r2SCAN+rVV10 predicts that EuBr$_3$·6H$_2$O (space group No. 13) has a H 1s orbital occupancy per atom of 0.4, an occupied H 1s band center relative to the valence band maximum of -6.72 eV, a Br 4p orbital occupancy per atom of 5.5 and an occupied Br 4p band center relative to the valence band maximum of -0.54 eV.